First-principles data

formula & space group & case & theory & remark & result \\
\hline
BaMg$_{2}$P$_{2}$ & P$\bar{3}$m1, #164 & - & GW (G₀W₀@r2SCAN) & - & computed minimum direct band gap 2.82 eV; quasiparticle weight at the valence band maximum 0.76; Z$_{CBM}$ 0.79; computed band gap with SOC 2.13 eV; computed direct band gap with SOC 2.79 eV \\
Ag$_{2}$HfF$_{6}$ & P$\bar{6}$2m, #189 & point defect Sc$_{Hf}$ & r2SCAN with HSE06 band edges & further charges may be stable & zero-phonon line energy E$_{ZPL}$ for capture of an electron by the defect with charge 0 2.69 eV; relaxation energy for electron capture in charge state 0 1.54 eV; average vibrational quantum for electron capture by a centre of charge 0 42 meV; lower-bound estimate of the Huang–Rhys parameter S for electron trapping in charge state 0 36.6; classical barrier height E$_{b}$ for radiationless electron capture at defect charge 0 0.21 eV; emission peak energy for radiative electron capture in charge state 0 1.15 eV \\